Computed values

crystal, space group, method, remark, result, expt.
CaHo2S4, "Pnma, No. 62", DFT-r2SCAN, -, VB1–VB2 splitting 0.10 eV, -
Ba2Ag5CmS6, "C2/m, No. 12", DFT-r2SCAN, -, total magnetic moment 0.00 μB per formula unit, -
tetragonal zircon BiO4V, -, G0W0+BSE, -, ground-state direct-exciton binding energy 0.469 eV; E_opt (first bright exciton) 3.655 eV; refractive index n at 589 nm with electron-hole interaction 2.380, "BiO4V (phase not stated): refractive index 2.45 (at 670 nm, mean index)"
Ca2S4Si, "Pnma, No. 62", DFT-r2SCAN, -, phonon cutoff frequency 575 1/cm; frequency of the uppermost LO branch as q → 0 575 1/cm; arithmetic mean of the phonon frequencies 243 1/cm; θD (from mean phonon frequency) 465 K; largest gap in the vibrational density of states (VDOS) 87 1/cm; zero-point energy 45.1 meV atom⁻¹, -
Ga2PTi6, "P-62m, No. 189", PET-OMat-S (machine-learned potential), without LO-TO splitting, maximum zone-center phonon frequency (no LO-TO splitting) 428 1/cm, -
a-Fe75B25, -, DFT-r2SCAN, a learned potential made the glass, mass density 7.26 g/cc, -
F3O2Os, "Pc, No. 7", r²SCAN+rVV10 shifted to the HSE06 gap, -, zero-frequency electronic refractive index 2.04; electronic part of the relative permittivity (εel) 4.18; refractive index n (λ = 589 nm) 2.25; birefringence in the long-wavelength limit 0.224; refractive-index anisotropy at 589 nm 0.161; photon energy hν at the 1 per micron onset of direct absorption 2.35 eV, -
c-BN (001)/ScRh interface, -, DFT-r2SCAN, -, specific interfacial energy 3.03 J m⁻², -